Simulation summary

With r²SCAN, we obtain for monoclinic ScSbO₄ (P2/c) a net magnetic moment of 0.00 μB per formula unit.
Calculations on cubic MnCoNiTl (F4̄3m) with HSE (remark: another spin order may be lower) yield a net magnetic moment of 6.17 μB per formula unit.
Calculations on BiHf3N2 (P63/mmc) with r²SCAN yield a net magnetic moment of 0.00 μB per formula unit.
With r2SCAN+U, we obtain for Li2MnCr2Ti2(PO4)6 (P-1) a net magnetic moment of 1.00 μB per formula unit.
Calculations on monoclinic In₂UI₄Cl₂ (C2/m) with r2SCAN+rVV10 yield a net magnetic moment of 2.00 μB per formula unit.
Calculations on orthorhombic CsRbCuP (Ama2) with r²SCAN yield a net magnetic moment of 0.00 μB per formula unit.
Calculations on Mn2HgSn (Pmmm) with GGA-PBEsol yield a net magnetic moment of 0.00 μB per formula unit.
With r²SCAN, we obtain for trigonal Co₂CrO₆ (P3̄1m) a net magnetic moment of 0.00 μB per formula unit.
Calculations on TaFeNiAl (I-4m2) with GGA-PBEsol (remark: another spin order may be lower) yield a net magnetic moment of 0.91 μB per formula unit.
Calculations on tetragonal Rb₂ZnSnS₄ (I4̄) with GGA-PBEsol yield a net magnetic moment of 0.00 μB per formula unit.
Calculations on orthorhombic Cr₃B₄ (Immm) with revPBE+D3 yield a net magnetic moment of 0.00 μB per formula unit.
Calculations on tetragonal Ti₄CrC₂N₃ (I4mm) with HSE (remark: not the ground state) yield a net magnetic moment of 2.67 μB per formula unit.
With r²SCAN, we obtain for tetragonal Ta₅Ga₂Ge (I4/mcm) a net magnetic moment of 0.00 μB per formula unit.
With GGA-PBE, we obtain for monoclinic CdCo₄O₅ (Cm) (remark: another spin order may be lower) a net magnetic moment of 10.93 μB per formula unit.
Calculations on trigonal SrMn₂N₂ (P3̄m1) with r2SCAN+rVV10 yield a net magnetic moment of 0.00 μB per formula unit.
Calculations on trigonal Ta₄Ga₂C (P3̄m1) with r²SCAN yield a net magnetic moment of 0.00 μB per formula unit.
Calculations on BaY2Te4 (I-42d) with r2SCAN+rVV10 yield a net magnetic moment of 0.00 μB per formula unit.
With r2SCAN+U, we obtain for trigonal CuFeF₆ (P3̄1c) a net magnetic moment of 3.00 μB per formula unit.
With HSE, we obtain for tetragonal Cu₃Hg₂Ga₃Sn₄Te₁₆ (P4̄) a net magnetic moment of 0.00 μB per formula unit.
Calculations on orthorhombic Ca₂LuRh₂ (Immm) with GGA-PBE yield a net magnetic moment of 0.00 μB per formula unit.
With r²SCAN, we obtain for orthorhombic NiCoO(PO₄) (Imma) a net magnetic moment of 0.00 μB per formula unit.
Calculations on orthorhombic Na₂CdIn (Pmma) with r²SCAN yield a net magnetic moment of 0.00 μB per formula unit.
With r2SCAN+rVV10, we obtain for monoclinic C₁₂H₁₁Br₂CuN₃ (P2₁) a net magnetic moment of 1.00 μB per formula unit.
Calculations on orthorhombic MgTa₅Ru₆ (Immm) with r²SCAN yield a net magnetic moment of 0.82 μB per formula unit.
With r²SCAN, we obtain for monoclinic Pd₃Te₂ (P2₁/m) a net magnetic moment of 0.00 μB per formula unit.
With r²SCAN, we obtain for orthorhombic LuSeCl (Pmmn) a net magnetic moment of 0.00 μB per formula unit.
Calculations on rhombohedral Co₂F₃ (R3̄c) with r2SCAN+U yield a net magnetic moment of 0.00 μB per formula unit.
With r²SCAN, we obtain for rhombohedral Lu₃InO₆ (R3̄) a net magnetic moment of 0.00 μB per formula unit.
Calculations on monoclinic CrAu₂ (C2/m) with r²SCAN yield a net magnetic moment of 0.00 μB per formula unit.
With r2SCAN+U+rVV10, we obtain for trigonal BaCoO₂ (P3₁21) a net magnetic moment of 0.00 μB per formula unit.
With RPBE, we obtain for orthorhombic CrInF₅ (Immm) (remark: other calculations of this phase find no net moment) a net magnetic moment of 4.00 μB per formula unit.
Calculations on orthorhombic Ac₄Be₃O₉ (Amm2) with HSEsol yield a net magnetic moment of 0.00 μB per formula unit.